Calculated properties

Task: estimate the DFT (r2SCAN) result for YTe2 (space group P4/nmm).
Answer: E_f -1.34 eV per atom

Q: What does r2SCAN+rVV10 give for monoclinic Li2CuBN2 (space group C2/m)?
A: The E_f is -0.63 eV per atom.

Q: What does DFT (r2SCAN) give for tetragonal TaNbW (space group I4mm)?
A: The E_f is -0.05 eV per atom.

Q: What does r2SCAN+U give for orthorhombic CaMn2Cl6 (space group Pnnm)?
A: The E_f is -1.98 eV per atom.

Q: What does DFT (PBEsol) give for cubic CdZn3O4 (space group P-43m)?
A: The E_f is -1.33 eV per atom.

Task: estimate the DFT (r2SCAN) result for monoclinic Sn2Ta2O7 (space group Cc).
Answer: E_f -2.41 eV per atom

Task: estimate the r2SCAN+U+rVV10 result for orthorhombic Tb2MnSbO7 (space group Imma).
Answer: E_f -2.89 eV per atom

Q: What does DFT (r2SCAN) give for hexagonal Ta2CAs (space group P6_3/mmc)?
A: The E_f is -0.60 eV per atom.

Task: estimate the DFT (PBE) result for hexagonal Y2O2S (space group P-3m1).
Answer: E_f -3.20 eV per atom

Task: estimate the r2SCAN+rVV10 result for trigonal K2NiC2 (space group P-3m1).
Answer: E_f 0.08 eV per atom

Q: What does DFT (PBEsol) give for tetragonal Ta2PtAl5 (space group P4/mmm)?
A: The E_f is -0.28 eV per atom.

Q: What does DFT (r2SCAN) give for monoclinic Li2PdBi2 (space group P2_1/c)?
A: The E_f is -0.39 eV per atom.

Task: estimate the DFT (PBE) result for DyPtAuIn (space group P4/nmm).
Answer: E_f -0.81 eV per atom

Task: estimate the DFT (r2SCAN) result for YbThNi2Sn (space group Imm2).
Answer: E_f -0.52 eV per atom

Task: estimate the r2SCAN+rVV10 result for cubic Cs2TiI6 (space group Fm-3m).
Answer: E_f -1.33 eV per atom

Task: estimate the DFT (r2SCAN) result for tetragonal CaNi2Si3 (space group I-4m2).
Answer: E_f -0.50 eV per atom

Q: What does r2SCAN+rVV10 give for tetragonal CaCl2 (space group P4_2/nmc)?
A: The E_f is -2.77 eV per atom.
In the lab, CaCl2 (deformed rutile, Pnnm) shows a formation enthalpy of -796 kJ/mol (298 K).

Q: What does PET-MAD-S 1.6 (machine-learned potential) give for tetragonal LaScInN3 (space group I4mm)?
A: The E_f is -1.13 eV per atom.

Q: What does r2SCAN+U give for triclinic Gd2YAl3WO12 (space group P1)?
A: The E_f is -3.32 eV per atom.

Task: estimate the HSE06+D3 result for PbSnI4 (space group Pmm2).
Answer: E_f -0.56 eV per atom

Task: estimate the DFT (LDA) result for trigonal CrFeN2 (space group P3m1) (remark: doubtful: it includes the strain energy of another functional's geometry).
Answer: E_f -0.49 eV per atom

Task: estimate the PET-OMat-S (machine-learned potential) result for TiNiSi (space group F-43m).
Answer: E_f -0.75 eV per atom

Task: estimate the r2SCAN+rVV10 result for orthorhombic BiAc4O4Br (space group Cmmm).
Answer: E_f -3.17 eV per atom

Task: estimate the r2SCAN+rVV10 result for monoclinic Ag2ZnCl6 (space group C2/m).
Answer: E_f -0.83 eV per atom

Task: estimate the r2SCAN+rVV10 result for rhombohedral Li2SrCu2P2 (space group R-3m).
Answer: E_f -0.78 eV per atom

Q: What does DFT (r2SCAN) give for tetragonal SmMnSi (space group P4/nmm)?
A: The E_f is -0.65 eV per atom.

Q: What does DFT (r2SCAN) give for MgGe(PO4)2 (space group C2/m)?
A: The E_f is -2.38 eV per atom.

Task: estimate the DFT (r2SCAN) result for hexagonal Ti3Mo2Si3C (space group P6_3/mcm).
Answer: E_f -0.76 eV per atom

Task: estimate the DFT (r2SCAN) result for monoclinic IrPd6Pt9P2 (space group C2/m).
Answer: E_f -0.18 eV per atom

Task: estimate the r2SCAN+rVV10 result for trigonal In3AsSe3 (space group P3m1).
Answer: E_f -0.54 eV per atom

Q: What does DFT (r2SCAN) give for rhombohedral GeOS (space group R-3)?
A: The E_f is -1.04 eV per atom.

Task: estimate the DFT (r2SCAN) result for tetragonal ScZrN (space group I4_1md).
Answer: E_f -1.37 eV per atom